Ag3AsSe4 (space group Pmn21), (101) surface; r²SCAN+rVV10; specific surface energy: 0.39 J/m^2
tin selenide SnSe<sub>2</sub> (space group I-42d, tetragonal), (1 0 3)-oriented surface; r²SCAN+rVV10; specific surface energy: 0.53 J/m^2
MgPd<sub>3</sub>Cu<sub>2</sub> intermetallic (space group P-3m1, trigonal), (10-10)-oriented surface, slab thickness = 14.7 Å; DFT (r2SCAN); specific surface energy: 1.73 J/m^2
YIrSi3 (space group I4mm), (112) surface; DFT (r2SCAN); specific surface energy: 1.40 J/m^2
yttrium thorium nitride YTh<sub>2</sub>N<sub>2</sub> (space group P-3m1, trigonal), (01-13)-oriented surface; DFT (r2SCAN); specific surface energy: 1.03 J/m^2
calcium actinium silicide CaAcSi<sub>2</sub> (space group Amm2, orthorhombic), (0 0 1)-oriented surface; DFT (r2SCAN); specific surface energy: 0.60 J/m^2
Zn3BeTe4 (space group P63mc), (11-20) surface; r²SCAN+rVV10; specific surface energy: 0.42 J/m^2
V<sub>6</sub>Mo<sub>2</sub>Mn intermetallic (space group C2/m, monoclinic), (0 0 1)-oriented surface, slab thickness = 12.6 Å; MACE-MPA-0 (machine-learned potential); specific surface energy: 3.22 J/m^2
(CO<sub>2</sub>)(TeF<sub>6</sub>) (space group P-1, triclinic), (0 0 1)-oriented surface; r²SCAN+rVV10; specific surface energy: 0.10 J/m^2
antiperovskite Mn3NiN (space group Pm-3m), (111) surface, ending in half a plane of N over Mn3Ni; DFT (r2SCAN); specific surface energy: 1.83 J/m^2
Ta<sub>2</sub>W<sub>3</sub>Ge<sub>2</sub>Si<sub>8</sub>(0 0 1) slab (space group P4/nmm, tetragonal); r²SCAN+rVV10; specific surface energy: 1.69 J/m^2
Hg<sub>5</sub>Pb intermetallic (space group Pmmn, orthorhombic), (0 2 1)-oriented surface; DFT (PBEsol); specific surface energy: 0.35 J/m^2
Li<sub>4</sub>FeSbTe<sub>2</sub>O<sub>12</sub>(1 1 -2) slab (space group P1, triclinic); DFT (r2SCAN); specific surface energy: 1.31 J/m^2
C<sub>18</sub>H<sub>6</sub>Ca<sub>3</sub>O<sub>12</sub>(0001) slab (space group R-3, rhombohedral), outermost layer Ca, subsurface 3 O; r²SCAN+rVV10; specific surface energy: 0.46 J/m^2
zirconium germanide Zr<sub>5</sub>Ge<sub>4</sub> (space group P4<sub>1</sub>2<sub>1</sub>2, tetragonal), (1 1 0)-oriented surface, outermost layer Zr<sub>5</sub>Ge<sub>4</sub>, subsurface 2 Ge; DFT (r2SCAN); specific surface energy: 1.65 J/m^2
BaSrPdAl intermetallic (space group R3m, rhombohedral), (11-20)-oriented surface, slab thickness = 4.4 Å; DFT (PBEsol); specific surface energy: 0.59 J/m^2
SrCaCrNbO<sub>6</sub>(0 1 0) slab (space group Pc, monoclinic); DFT (PBEsol); specific surface energy: 1.41 J/m^2
Sr<sub>5</sub>Ge<sub>2</sub>N<sub>6</sub>(1 1 -2) slab (space group C2/c, monoclinic); DFT (r2SCAN); specific surface energy: 0.92 J/m^2
Ba<sub>2</sub>AuCu intermetallic (space group R3m, rhombohedral), (11-20)-oriented surface, slab thickness = 11.4 Å; hybrid DFT (HSE06) (remark: doubtful: it includes the strain energy of another functional's geometry); specific surface energy: 0.48 J/m^2
Y<sub>3</sub>Mg<sub>2</sub>Pd<sub>3</sub> intermetallic (space group Cmcm, orthorhombic), (0 1 1)-oriented surface; DFT (r2SCAN); specific surface energy: 1.08 J/m^2
cobalt ruthenium boride CoRu<sub>2</sub>B<sub>2</sub> (space group P4/mbm, tetragonal), (2 1 1)-oriented surface; DFT (r2SCAN); specific surface energy: 2.42 J/m^2
Cr<sub>9</sub>C<sub>7</sub>N<sub>2</sub>(0 3 1) slab (space group Amm2, orthorhombic), nonmagnetic calculation; DFT (r2SCAN); specific surface energy: 3.72 J/m^2
lanthanum nickel phosphide LaNi<sub>2</sub>P<sub>2</sub> (space group I4/mmm, tetragonal), (1 0 3)-oriented surface, nonmagnetic calculation; DFT (PBEsol); specific surface energy: 1.04 J/m^2
TaSb<sub>3</sub>O<sub>8</sub>(1 0 0) slab (space group P-1, triclinic); r²SCAN+rVV10; specific surface energy: 0.73 J/m^2
VPd<sub>6</sub>Cu<sub>5</sub> intermetallic (space group Cmmm, orthorhombic), (0 1 0)-oriented surface, slab thickness = 5.8 Å; DFT (PBEsol); specific surface energy: 1.80 J/m^2
palladium gold bismuth antimonide Pd<sub>3</sub>AuBi<sub>2</sub>Sb<sub>6</sub> (space group R-3, rhombohedral), (10-11)-oriented surface; DFT (r2SCAN); specific surface energy: 0.52 J/m^2
TiV2O4 (space group Imma), (001) surface; r²SCAN+U (remark: may be polar); specific surface energy: 1.32 J/m^2
NbVO<sub>2</sub>Cl<sub>4</sub>(1 0 0) slab (space group P1, triclinic); DFT (r2SCAN); specific surface energy: 0.03 J/m^2
TiNb2O7 (space group Cm), (001) surface; DFT (r2SCAN); specific surface energy: 0.66 J/m^2
Ni25Si9 (space group P-3), (0001) surface, no spin; DFT (r2SCAN); specific surface energy: 2.25 J/m^2
Li<sub>2</sub>AgAu intermetallic (space group Fm-3m, cubic), (1 1 0)-oriented surface; DFT (PBEsol); specific surface energy: 0.80 J/m^2
hcp Ag(10-11) slab, slab thickness = 8.8 Å; EAM (force field); specific surface energy: 0.67 J/m^2; vs experimental value: Ag (Fm-3m): mean surface energy 1.14 J/m² (crystal-vapor)